DFT results

- TmDyH2Cl4 in P-6m2, no. 187: r2SCAN+rVV10 shifted to the HSE06 gap n(0) 1.96, optical permittivity ε_opt 3.83, refractive index at 589 nm 2.00, zero-frequency electronic birefringence Δn(0) 0.112, birefringence value (Δn) at λ = 589 nm 0.125, constringence 34
- TcCl2F5 in P-1, no. 2: r2SCAN+rVV10 shifted to the HSE06 gap n(0) 2.18, optical permittivity ε_opt 4.73, refractive index at 589 nm 1.98, zero-frequency electronic birefringence Δn(0) 0.841, birefringence value (Δn) at λ = 589 nm 0.509, threshold energy for direct absorption of 1 per micrometer 1.01 eV
- Ba3AsN in C2/m, no. 12: r2SCAN+rVV10 shifted to the HSE06 gap n(0) 2.89, optical permittivity ε_opt 8.36, refractive index at 589 nm 3.68, zero-frequency electronic birefringence Δn(0) 0.294, birefringence value (Δn) at λ = 589 nm 0.602, threshold energy for direct absorption of 1 per micrometer 1.86 eV
- Cu3(P2O7)2 in P-1: r2SCAN shifted to the HSE06 gap n(0) 2.28, optical permittivity ε_opt 5.21, refractive index at 589 nm 3.31, zero-frequency electronic birefringence Δn(0) 0.982, birefringence value (Δn) at λ = 589 nm 2.623, threshold energy for direct absorption of 1 per micrometer 1.89 eV